DFT results

formula, symmetry, functional, unit-cell volume (12 atoms) [Å³], volume per atom [Å³]
TiNiSb, F-43m, r2SCAN+rVV10, 204.5, 17.04